Simulation summary

NaGdCr2O8 (I-4m2) / r²SCAN / Gd NQCC (absolute value): 83.5 MHz / highest-frequency Gd NQR line: 41.8 MHz
Mg30CoVO32 (P4/mmm) / r²SCAN+U / electric field gradient V_zz at Co: 10.7 ×10²¹ V/m² / cobalt electric field gradient (EFG) asymmetry parameter: 0.07 / Co NQCC (absolute value): 108 MHz / highest-frequency Co NQR line: 23.2 MHz / electric field gradient V_zz at V: 0.046 ×10²¹ V/m² / vanadium electric field gradient (EFG) asymmetry parameter: 0.12
Nd4Si2O7Te2S (I41/amd) / HSE06 (remark: 4f levels left out) / theoretical smallest direct band-gap energy E_g,dir: 3.15 eV
Y5CN4 (R-3m) / r²SCAN / shear modulus μ: 111 GPa / E-modulus: 270 GPa / Poisson's ratio ν: 0.22 / mass per unit volume: 5.66 g/cm^3 / bulk modulus under hydrostatic loading: 159 GPa / universal elastic anisotropy index: 0.00
Ca2InBi6 (C2/m) / r²SCAN+rVV10 / electronic density of states at the Fermi level N(E_F): 0.43 per eV per atom
CoPdPt (Imm2) / MACE-MPA-0 (machine-learned potential) / cell volume per atom: 14.2 Å3/atom
Rh2Se (Cmcm) / r²SCAN+rVV10 / elastic stiffness constant C11: 188 GPa / elastic stiffness constant C12: 25.5 GPa / elastic stiffness constant C13: 108 GPa / elastic stiffness constant C22: 51.2 GPa / elastic stiffness constant C23: 27.2 GPa / elastic stiffness constant C33: 216 GPa
CaSnZn2O4 (P2/m) / MS-B86bl / theoretical direct band gap: 0.925 eV
CoV2Se4 (C2/m), (0 0 1) face, terminated by Se over a half-occupied layer of Co and V, from the bulk band edges / r²SCAN / surface electron affinity: 5.31 eV
half-Heusler ZrNiBi / r²SCAN (remark: metallic, and in good metals electrons carry most of the heat) / Wiedemann–Franz estimate of κ_e at T = 300 K: 14 W m⁻¹ K⁻¹ / B/G: 2.63 / longitudinal sound velocity: 4.20 km s⁻¹ / shear-wave speed c_s: 2.11 km s⁻¹ / Debye velocity: 2.37 km s⁻¹ / characteristic Debye temperature Θ: 259 K / minimal lattice thermal conductivity (k_min): 0.63 W m⁻¹ K⁻¹
Sn3Sb4 (R-3m) / HSE06 / theoretical E_g (with SOC): 0.00 eV
kravtsovite (PdAg2S), conduction-band electrons / HSE06 + SOC / Seebeck coefficient (1e+18 cm⁻³ doping, 600 K): 2 uV/K / Seebeck coefficient (1e+19 cm⁻³ doping, 600 K): 2 uV/K / Seebeck coefficient (1e+20 cm⁻³ doping, 600 K): 1 uV/K / Seebeck coefficient (1e+21 cm⁻³ doping, 600 K): -20 uV/K
CaMgPtIn (Amm2) / r²SCAN / optical absorption per unit volume of a small spherical particle in water between 400 and 700 nm: 20 μm²/μm³ / optical absorption per unit volume of a small spherical particle in water between 700 and 1350 nm: 6.0 μm²/μm³
cubic Sc2O3 (110)/monoclinic ZrS3 (001) junction / r²SCAN+rVV10 with HSE06 band edges / valence band offset ΔE_v (positive if lower in ZrS3): 0.34 eV / conduction band offset ΔE_c (positive if lower in ZrS3): 4.06 eV
MnC4H4O4·4H2O (P-1) / r²SCAN+U+rVV10 / magnetic moment per atom: 0.20 μB/atom
Hf4AlC2As (P-6m2) / rMGGAC / density of states within about 0.2 eV of the Fermi energy: 0.375 states/eV per atom